First-principles data

TiO(SO4)·H2O in P212121 was studied in r2SCAN shifted to the HSE06 gap, where its direct absorption onset at α = 1 μm⁻¹ equals 4.21 eV, its calculated absorption onset relative to the band gap equals 0.01 eV, its direct absorption onset at α = 10 μm⁻¹ equals 4.21 eV, its absorption coefficient at 589 nm from direct transitions equals 0.00 per μm and its ideal solar cell efficiency for a 0.5 μm thick absorber with direct absorption only equals 0.0 %.
Within r2SCAN shifted to the HSE06 gap, AuCoS2 in P2/c is found to have a calculated absorption onset relative to the band gap of 0.02 eV, a direct absorption onset at α = 10 μm⁻¹ of 1.71 eV, an absorption coefficient at 589 nm from direct transitions of 30 per μm and an ideal solar cell efficiency for a 0.5 μm thick absorber with direct absorption only of 24.1 %.
Within r2SCAN+rVV10 and r2SCAN, AsS2 in P21 is found to have an electron–LO-phonon coupling constant α_e of 0.775, an electron polaron binding energy E_p of 21 meV, a polaron-renormalized electron effective mass of 0.73 mₑ, a hole–LO-phonon Fröhlich coupling α_h of 0.899, a polaron binding energy E_p (holes) of 24 meV and a polaron-renormalized hole effective mass of 1.1 mₑ.
LaLuMn2Al6 in Fm-3m was studied in DFT-LDA, where its calculated band gap equals 0.00 eV.